First-principles data

According to PBE, PbFCl-type zirconium oxysulfide has a total magnetic moment per atom of 0.00 μB/atom. At the r2SCAN level, CaRh2Ge2 [I4/mmm] shows a total magnetic moment per atom of 0.00 μB/atom. According to r²SCAN+rVV10, triclinic Cd2SrTeO6 [P-1] has a total magnetic moment per atom of 0.00 μB/atom. According to r2SCAN, cubic GaFe3H [Pm-3m] has a total magnetic moment per atom of 1.50 μB/atom.